Formula	Space group	Case	Functional	Remark	Specific surface energy [J m⁻²]
NdFe2Si2	I4/mmm	(1 0 3) facet, outermost layer Fe, subsurface Si	r²SCAN	-	1.47
Pu (plutonium)	Fddd	(1 0 0) facet, slab thickness = 9.6 Å	r²SCAN	-	2.09
NbPtSi	Pnma	(011) surface	r²SCAN	-	2.25
ThPb	I41/amd	(0 0 1) facet	r²SCAN	-	0.72
Rh2Pt5	C2/m	(3 1 0) facet	r²SCAN	-	2.15
Ag4AlVO6	Pmn21	(1 0 0) facet	r²SCAN	-	0.25
Pt3Se2	R32	(01-12) facet	r²SCAN	-	0.54
BaAu2O4	I41/a	(110) surface, ending in half a plane of Au over O	r²SCAN	-	1.18
Sc3PbBiTe	P63mc	(10-10) facet	r²SCAN+rVV10	-	0.94
CsCl-type MnRh	-	(1 1 1) facet, outermost layer half a plane of Rh, subsurface Mn	r²SCAN	-	2.25
Mn2AlSi	I4/mmm	(1 0 0) facet	r²SCAN	-	1.48
L12 LuPt3	Pm-3m	(211) surface	r²SCAN	-	2.09
Si13As9	C2/m	(10-3) surface	r²SCAN	may be polar	0.34
double perovskite Cs2LiLuCl6	-	(1 1 1) facet	r²SCAN	-	0.19
YIn3N4	Cm	(10-1) surface	r²SCAN	-	1.38
SrY2F8	C2/m	(1 1 -1) facet	r²SCAN	-	0.58
Mg5CrS6	C2/m	(1 1 1) facet, outermost layer Mg2S2, subsurface MgCrS2	r²SCAN	-	0.64
Sr3Sn2O7	Cmcm	(100) surface	r²SCAN	-	0.83
Na8SrZnW2N8	C2	(0 0 1) facet	r²SCAN	-	0.90
KBaSb	F-43m	(211) surface	r²SCAN	-	0.46
SrPd2Zn2	I4/mmm	(1 1 2) facet	r²SCAN	-	0.97
Sc16MnAl47	I4/mmm	(112) surface	PBEsol	-	1.64
MgY2Ag	P4/mmm	(1 1 0) facet, slab thickness = 7.8 Å	HISS	doubtful: it includes the strain energy of another functional's geometry	1.08
Cu2Ti3O8	C2/m	(1 1 0) facet, outermost layer O, subsurface O and Cu	r²SCAN	-	0.93
Ti2Si	I4/mcm	(2 1 1) facet	r²SCAN	-	2.30
NiCrO4 (nickel chromate)	Cmcm	(0 1 1) facet, outermost layer 4 O, subsurface Cr	r²SCAN+U	-	0.60
BiIn3Te2	I4/mmm	(1 0 1) facet, outermost layer half a plane of Bi, subsurface In	r²SCAN+rVV10	-	0.54
CaCu2In	Fm-3m	(331) surface	r²SCAN	-	0.84
chalcopyrite TlCuS2	-	(1 1 0) facet, outermost layer S, subsurface TlCu	r²SCAN	-	0.41
ScAu8Ag2	C2/m	(1 0 0) facet, slab thickness = 7.1 Å	PBEsol	-	1.18
Ta3NbC	C2/m	(1 1 0) facet, slab thickness = 6.3 Å	PBEsol	-	3.39
Ag8GeS6	Pna21	(1 0 0) facet	r²SCAN	perhaps lowered by a distortion	0.38